DFT results

compound & symmetry & method & result \\
\hline
Dy2Mg2NiCuBi4 & Pmm2 & HSE06+D3 & unit cell volume 468.2 Å³; number of formula units Z 2; volume per atom 23.41 Å³ \\
hexagonal TiCoAl & P6$_3$/mmc & r2SCAN & unit cell volume 161.4 Å³; number of atoms in the cell 12 \\
hexagonal Sc$_3$RuIr$_2$Ga$_3$ & P$\bar{6}$2m & r2SCAN & unit cell volume 149.0 Å³; number of atoms in the cell 9 \\
rhombohedral Mg$_2$ScNbO$_6$ & R3 & r²SCAN+rVV10 & unit cell volume (hexagonal axes, 30 atoms) 326.7 Å³ \\
tetragonal In$_2$Al$_5$As$_7$ & I$\bar{4}$m2 & PBEsol & unit cell volume 680.8 Å³; number of formula units Z 2; volume per atom 24.31 Å³ \\
tetragonal CuCl & I4$_1$/amd & PBEsol & unit cell volume (Z = 8) 323.4 Å³ \\
monoclinic RbY$_5$Se$_8$ & C2/m & r²SCAN+rVV10 & unit cell volume 836.1 Å³; number of atoms in the cell 28 \\
cubic SiTe$_2$ & Pa$\bar{3}$ & BEEF-vdW & unit cell volume 327.8 Å³; number of atoms in the cell 12; volume per atom 27.32 Å³ \\
tetragonal SnGe$_2$O$_3$ & P4/mmm & r2SCAN & unit cell volume 165.3 Å³; number of formula units Z 2; volume per atom 13.78 Å³ \\
rhombohedral MgTi(BO$_3$)$_2$ & R$\bar{3}$ & r2SCAN & unit cell volume (hexagonal axes, 30 atoms) 273.0 Å³ \\
orthorhombic BC$_2$N & Amm2 & r²SCAN+rVV10 & unit cell volume (8 atoms) 70.40 Å³ \\
monoclinic Er$_2$Rh$_2$ZnGa$_3$ & Cm & r2SCAN & unit cell volume 281.6 Å³; number of formula units Z 2 \\